We ran r2SCAN on zinc-blende GaN [F4̄3m] and found that its unit-cell volume (8 atoms) is 91.52 Å³.
When cubic Sr₂HfSnO₆ [Fm3̄m] is calculated with LDA, the unit-cell volume is 531.0 Å³, the number of formula units Z is 4 and the volume per atom is 13.27 Å³.
When monoclinic Hf₂ZrTiSi₄ [Pm] is calculated with r2SCAN, the unit-cell volume is 132.8 Å³, the number of formula units Z is 1 and the volume per atom is 16.60 Å³.
We ran r²SCAN+rVV10 on monoclinic CsSb₂ [C2/m] and found that its unit-cell volume (Z = 4) is 516.1 Å³.